[r²SCAN] BeZn3S4 in #215: volume of the conventional unit cell = 145.5 Å³, number of atoms in the cell = 8
[GGA-PBE] Y3In2BN6 in #99: volume of the unit cell = 162.0 Å³, number of formula units Z = 1, volume per atom = 13.50 Å³
[PET-OMat-S (machine-learned potential)] SrRu2Ge2 in #139: cell volume V (10 atoms) = 197.7 Å³, volume per atom = 19.77 Å³
[r²SCAN+rVV10] YGaPo2 in R-3m: cell volume (hexagonal axes, 12 atoms) = 393.1 Å³, volume per atom = 32.76 Å³
[GGA-PBEsol] AgBiSCl2 in Cmcm: cell volume (20 atoms) = 464.3 Å³
[PET-OMAD-S+D3(BJ) (machine-learned potential)] TiSO5 in Pnma: cell volume V (Z = 4) = 379.3 Å³
[HSE] Cu2SnSiF12 in #2: cell volume (16 atoms) = 205.4 Å³
[PET-MAD-S 1.6+D3(BJ) (machine-learned potential)] CaF2 (calcium fluoride) in #136: cell volume = 94.62 Å³, number of formula units Z = 2
[HSE] Ta6MoW4Co in #44: volume of the conventional unit cell (24 atoms) = 392.1 Å³
[r²SCAN+D4] ordered GaP0.5As0.5 in #156: volume of the conventional unit cell = 169.7 Å³, number of atoms in the cell = 8
[PET-OMat-S (machine-learned potential)] ordered Sn0.4Si0.6 in #8: unit cell volume = 516.4 Å³, number of atoms in the cell = 20
[r²SCAN+U] MnAu2TeO6 in #5: conventional cell volume (20 atoms) = 281.2 Å³
[r²SCAN] Sr3HfTaNbO9 in #38: cell volume = 402.0 Å³, number of atoms in the cell = 30
[r²SCAN] KPt4Ge4 in #97: unit cell volume = 356.8 Å³, number of atoms in the cell = 18
[r²SCAN] melilite-type Sr2CdGe2OS6: volume of the unit cell = 583.0 Å³, number of formula units Z = 2, volume per atom = 24.29 Å³
[GGA-PBEsol] LaFeGe3 in #107: unit cell volume (10 atoms) = 182.8 Å³, volume per atom = 18.28 Å³
[rVV10] Ta2Re2SeTe7 in #156: volume of the unit cell (12 atoms) = 321.8 Å³
[r²SCAN+rVV10] PbTiO2Te in #107: conventional cell volume = 175.2 Å³, number of formula units Z = 2
[r²SCAN] Mg2PbP2 in P-3m1: unit-cell volume = 113.7 Å³, number of formula units Z = 1, volume per atom = 22.74 Å³
[GGA-PBEsol] Tl2GeSeTe in #11: conventional cell volume = 290.4 Å³, number of formula units Z = 2, volume per atom = 29.04 Å³
[PET-OMAD-S (machine-learned potential)] Ca2PdAu in #225: volume of the conventional unit cell (Z = 4) = 348.9 Å³
[r²SCAN] TlSrIO6 in #149: conventional cell volume = 138.1 Å³, number of atoms in the cell = 9
[PET-OMAD-S (machine-learned potential)] Ag3Au5 in #38: unit cell volume = 269.4 Å³, number of formula units Z = 2
[r²SCAN] ordered Ga0.8Al0.2As in #8: unit cell volume = 455.6 Å³, number of atoms in the cell = 20